Computed values

When ReGeAs (C2/m) is calculated with r²SCAN, the unit cell volume is 194.0 Å³ and the number of atoms in the cell is 12.
We ran PET-MAD-S 1.6+D3(BJ) (machine-learned potential) on Bi5SbTe9 (Cm) and found that its cell volume V is 1041 Å³ and its number of formula units Z is 2.
When Co2Ir (P3m1) is calculated with SevenNet-0 (machine-learned potential), the unit cell volume (6 atoms) is 73.97 Å³ and the volume per atom is 12.33 Å³.
When AuIr2Ca3 (P4/mmm) is calculated with MACE-MPA-0 (machine-learned potential), the unit cell volume is 128.0 Å³, the number of formula units Z is 1 and the volume per atom is 21.33 Å³.
When 3R-Ta2CS2 (R-3m) is calculated with vdW-DF3-opt2, the unit cell volume (hexagonal axes) is 236.4 Å³ and the number of atoms in the cell is 15.
We ran GGA-PBEsol on Sn2InAu (P-3m1) and found that its unit cell volume is 102.7 Å³, its number of atoms in the cell is 4 and its volume per atom is 25.69 Å³.
We ran r²SCAN on Al2Ga2PSb2As (C2) and found that its volume of the unit cell (16 atoms) is 401.3 Å³ and its volume per atom is 25.08 Å³.
We ran GGA-PBEsol on AlGa2As3 (Cmc2_1) and found that its unit cell volume is 546.7 Å³ and its number of formula units Z is 4.